Calculated properties

MgHf12Al3 in P4/mmm, #123, neutral hafnium vacancy (site 2 of 5), 32-atom cell, from the pure elements by PET-MAD-S 1.6 (machine-learned potential) → formation energy 2.21 eV
Ho3Ge4Si in P-62c, neutral Si vacancy, Si-rich by r²SCAN → formation energy 1.23 eV
ScRuGa in P-62m, #189, neutral antisite scandium on the ruthenium sublattice, 27-atom cell, from the pure elements by PBEsol → formation energy 0.80 eV
CoPt3Ni2 in C2/m, #12, neutral antisite platinum on the nickel sublattice (site 3 of 3), 36-atom cell, from the pure elements by r²SCAN → formation energy 0.26 eV
La3Au3Sb4 in I-43d, #220, neutral gold vacancy, Au-rich by r2SCAN+rVV10 → formation energy 1.04 eV
Ca4MgAg in P4/mmm, neutral Mg-on-Ca antisite (4-fold site), 24-atom cell, from the pure elements by PBEsol → formation energy 0.13 eV
MgZrGe2O7 in C2, #5, neutral oxygen interstitial, 33-atom cell, from the pure elements by r²SCAN → formation energy 2.36 eV
alpha-GaGeTe, neutral germanium vacancy, Ge-rich by r2SCAN+rVV10 → formation energy 1.28 eV
ordered Mg0.75Zn0.25Cu2 in Cm, #8, neutral copper vacancy (site 5 of 6), 36-atom cell, from the pure elements by r2SCAN+D3(BJ) (remark: doubtful: it includes the strain energy of another functional's geometry) → formation energy 1.26 eV
TaSn2S4Se2 in P-3m1, #164, neutral tantalum vacancy, 36-atom cell, from the pure elements by rVV10 → formation energy 2.79 eV
Rh3IrGe4 in Pm, neutral Ge vacancy (site 3 of 4), 32-atom cell, from the pure elements by PBEsol → formation energy 3.39 eV
Li2Ag8Pb5Mg5S20 in I-4, neutral Ag vacancy, Ag-rich by r2SCAN+rVV10 → formation energy 1.33 eV
Cd2STe in R3m, neutral S vacancy (site 3 of 4), 48-atom cell, from the pure elements by SevenNet-l3i5 (machine-learned potential) → formation energy 2.36 eV
Mg4CdZnSe6 in P2/m, #10, neutral cadmium vacancy, 48-atom cell, from the pure elements by r2SCAN+D3(BJ)+SOC (remark: doubtful: it includes the strain energy of another functional's geometry) → formation energy 3.04 eV
RaMnTeO6 in P312, #149, neutral xenon at an interstitial site, 27-atom cell, from the pure elements by r²SCAN → formation energy 4.67 eV
PdNiGe in P4/nmm, #129, neutral antisite germanium on the nickel sublattice, 24-atom cell, from the pure elements by SevenNet-l3i5 (machine-learned potential) → formation energy 1.45 eV
ZrTaC2 in P3m1, neutral Zr vacancy (site 3 of 3), 36-atom cell, from the pure elements by BEEF-vdW (remark: doubtful: it includes the strain energy of another functional's geometry) → formation energy 7.36 eV
lacunar spinel GaNb4S8, neutral sulfur vacancy, site 16e at 0.13 0.13 0.13, S-rich by r²SCAN → formation energy 3.04 eV
Zr5Ga2Sb in Fmmm, #69, neutral gallium interstitial, 32-atom cell, from the pure elements by PBEsol → formation energy 1.18 eV
Re3P4 in P-1, #2, neutral phosphorus vacancy (next to 5 Re), 35-atom cell, Re-rich by TM (remark: doubtful: it includes the strain energy of another functional's geometry) → formation energy 2.79 eV
InCrO3 in Pnma, neutral O vacancy, O-rich by r²SCAN → formation energy 4.69 eV